Calculated properties

r2SCAN run on hexagonal Ti2Hf in P-62m finished: conventional cell volume (Z = 2) = 114.2 Å³
PET-OMAD-S (machine-learned potential) run on tetragonal ZnSn4Se5 in I4 finished: unit cell volume (Z = 2) = 499.3 Å³